Computed values

- NOF [Pnma], (100) surface: r2SCAN+rVV10 specific surface energy 0.11 J/m^2
- LaZr2F11 [Ibam], (100) surface, ending in 2 F over ZrF: DFT (r2SCAN) specific surface energy 0.62 J/m^2
- TlI3 [Pnma], (010) surface, 15.5 Å film: SevenNet-l3i5 (machine-learned potential) specific surface energy 0.02 J/m^2
- (10-1) monoclinic O4 Ti1 V1 surface [P21/c], 2 O termination above TiV: r2SCAN+U specific surface energy 0.93 J/m^2
- (10-1) monoclinic Ag1 O8 Ru1 S2 surface [C2/m], O termination above 3 O: DFT (r2SCAN) specific surface energy 0.46 J/m^2
- RbVN2 [I-42d], (101) surface: r2SCAN+rVV10 specific surface energy 1.37 J/m^2
- (210) cubic perovskite cesium magnesium fluoride surface: DFT (r2SCAN) specific surface energy 0.43 J/m^2
- Y3Co2Ge4 [C2/m], (100) surface, ending in half a plane of Y over Ge: DFT (r2SCAN) specific surface energy 1.30 J/m^2
- (0001) hexagonal Bi3 Cu1 Ti5 surface [P63/mcm]: r2SCAN+rVV10 specific surface energy 1.41 J/m^2
- (114) tetragonal Li6 Mg1 Te4 surface [P-4m2]: DFT (r2SCAN) specific surface energy 0.35 J/m^2
- NiFe2O4 [P4122], (110) surface: r2SCAN+U specific surface energy 1.49 J/m^2
- (100) monoclinic Cs4 I13 Os1 Pr6 surface [C2/m]: r2SCAN+rVV10 specific surface energy 0.24 J/m^2
- Cd31SnSe24S8 [Cm], (100) surface: DFT (r2SCAN) specific surface energy 0.29 J/m^2
- (10-11) Chevrel-phase YbMo6S8 surface, half a plane of Yb termination above S: DFT (r2SCAN) specific surface energy 0.57 J/m^2
- tetragonal nickel niobate (NiNb2O6) [P42/mnm], (001) surface plane, half a plane of NiO2 termination above NbO2: r2SCAN+U specific surface energy 1.25 J/m^2
- (10-10) rhombohedral Mg5 Y1 surface [R32], 4.8 Å film: hybrid DFT (HSE06) (remark: doubtful: it includes the strain energy of another functional's geometry) specific surface energy 0.74 J/m^2
- (0001) trigonal Cu1 Gd2 O4 Rb1 surface [P-3m1]: r2SCAN+U+rVV10 specific surface energy 0.70 J/m^2
- (010) monoclinic Co1 Ge1 Zr2 surface [P21/m], 11.2 Å film: DFT (PBEsol) specific surface energy 1.98 J/m^2
- (40-1) monoclinic N5 Sr2 W2 surface [C2/m]: DFT (r2SCAN) specific surface energy 0.77 J/m^2
- (100) tetragonal Co4 Ga3 Ta1 surface [I4/mmm]: DFT (r2SCAN) specific surface energy 1.96 J/m^2
- (100) monoclinic Ag2 Ge1 Hg1 Se2 Te2 surface [C2]: r2SCAN+rVV10 specific surface energy 0.33 J/m^2
- (113) monoclinic Si10 Ta2 W3 surface [C2/m]: DFT (r2SCAN) specific surface energy 2.35 J/m^2
- Pb4Se3S [P4/mmm], (001) surface: r2SCAN+rVV10 specific surface energy 0.37 J/m^2
- (0001) rhombohedral Al3 Ba3 P5 surface [R-3c], 3 Ba termination above 3 P: r2SCAN+rVV10 specific surface energy 0.85 J/m^2